Simulation summary

YEuIF4 (No. 129) / r2SCAN meta-GGA (remark: the magnetic order is undecided) / total magnetic moment 7.0 μB/formula unit
RhZn3 (I4/mmm) / r2SCAN meta-GGA / total magnetic moment 0.00 μB/formula unit